{"formula": "alpha-Ce", "sg": "No. 225", "xc": "PBEsol + spin-orbit coupling", "electrical resistivity at 300 K [μΩ·cm]": 16.0, "experiment": "Ce (fcc, Fm-3m): resistivity 78 μΩ cm (293 K)"}
{"formula": "C6H8N2OS", "sg": "No. 14", "xc": "r2SCAN+rVV10", "principal EFG component Vzz at the O site [×10²¹ V/m²]": -14.8, "ηQ(O)": 0.09, "O quadrupolar coupling constant CQ (absolute value) [MHz]": 9.14, "highest-frequency O NQR line [MHz]": 2.74, "principal EFG component Vzz at the S site [×10²¹ V/m²]": 20.4, "ηQ(S)": 0.66}
{"formula": "Cd5ZnSSe5", "sg": "R3", "case": "+1% biaxial strain in the (0001) plane", "xc": "Stillinger-Weber (force field)", "remark": "without LO-TO splitting", "maximum zone-center phonon frequency (no LO-TO splitting) [cm-1]": 351}
{"formula": "Ta-Ni-Pt compound Ta4NiPt", "sg": "No. 124", "xc": "r2SCAN meta-GGA", "B0 [GPa]": 240}
{"formula": "LaCoRuSi2", "sg": "I-4m2", "xc": "r2SCAN meta-GGA", "bare plasma frequency ωpl [eV]": 3.90, "root mean square (RMS) electron velocity on the Fermi surface [×10⁵ m/s]": 4.09, "interconnect figure of merit ρλ [×10⁻¹⁶ Ω m²]": 15.3, "minimum plasma frequency [eV]": 3.09, "max. plasma freq. [eV]": 5.16, "ρ0λ along the best axis [×10⁻¹⁶ Ω m²]": 9.73}
{"formula": "AlSiSe", "sg": "No. 166", "xc": "HSE06 + spin-orbit coupling", "a-axis Seebeck coefficient αa (undoped, T = 900 K) [μV/K]": -416, "intrinsic Scc(900 K) [μV/K]": 445}
{"formula": "Y4Pd3Al16", "sg": "P4/mmm", "xc": "r2SCAN meta-GGA", "width of the photon-energy interval showing hyperbolic behaviour [eV]": 0.00, "chroma C*": 1, "lightness in CIE L*a*b* colour space": 80, "CIELAB a*": 0.00, "CIELAB b*": -1, "lowest plasma energy Ep over electric-field directions [eV]": 1.94}
{"formula": "Si/SiGe (43.75% Ge) interface (substrate: Si0.75Ge0.25(001))", "xc": "HSE06 + spin-orbit coupling", "Ec(Si0.5625Ge0.4375) - Ec(Si) [eV]": 0.307, "Ev(Si) - Ev(Si0.5625Ge0.4375) [eV]": -0.333, "theoretical Eg(Si) [eV]": 0.961, "theoretical Eg(Si0.5625Ge0.4375) [eV]": 0.936}